Computed values

MACE-MPA-0 (machine-learned potential) gives MnZn3Se4 in P-43m, #215 a Poisson's ratio (Hill average) of 0.239, a longitudinal speed of sound in a polycrystal of 3.240 km/s, a transverse speed of sound in a polycrystal of 1.898 km/s and an elastic Debye temperature of 213.7 K.
r²SCAN gives SrPd6As2 in P4/mmm, #123 a mean Bader charge (Sr) of 1.45 e, a mean Bader charge (Pd) of -0.16 e and a mean Bader charge (As) of -0.24 e.
r²SCAN predicts that Ba_Ca× in BaCaZnTe3 in Cmcm, #63 (supercell size: 36 atoms) has a calculated widest gap near the Fermi level of 1.694 eV and a calculated gap between filled and empty levels of 1.694 eV.
r²SCAN predicts that GeRuTe in P21/c (at 300 K) has a lattice thermal conductivity (a) of 11 W/(m K), a lattice thermal conductivity (b) of 15 W/(m K) and a lattice thermal conductivity (c) of 13 W/(m K).
GGA-PBEsol gives BaCdPt2In in F222, #22 (remark: doubtful) a lattice constant c of 11.91 Å.
r²SCAN predicts that Sr6RhPt in P-31c has a nearest neighbours (Sr–Rh) of 2.97 Å and a nearest neighbours (Sr–Pt) of 3.02 Å.
spin-polarised G₀W₀@r2SCAN (with PBEsol+U's spin-orbit coupling added) gives K3V3O8 in P-3m1, #164 (start: r²SCAN) a band gap by G0W0 from r2SCAN with spin-orbit coupling of 1.79 eV, a splitting of the conduction edge between the spins by G0W0 from r2SCAN with spin-orbit coupling of 0.00 eV and a margin from the conduction edge up to the lowest empty d level by G0W0 from r2SCAN with spin-orbit coupling of 0.00 eV.
r2SCAN+U predicts that Pb2VF8 in C2/m, #12 has a mean electron effective mass of 43.00 m_e.